r2SCAN run on Pd₃NaH₂ [No. 65] finished: Pd 4d electron count per atom (filled states) = 9.5, occupied Pd 4d band center relative to the Fermi level = -2.52 eV, H 1s electron count per atom (filled states) = 1.1, occupied H 1s band center relative to the Fermi level = -6.96 eV